DFT results

crystal, case, theory, lowest two-atom swap energy from a machine-learned potential [eV], energy above this structure of the most favorable alternative small-cell ordering from a machine-learned interatomic potential [meV atom⁻¹]
skutterudite BaPt4Ge12, pair: Ge Pt, a learned potential, 1.56, 81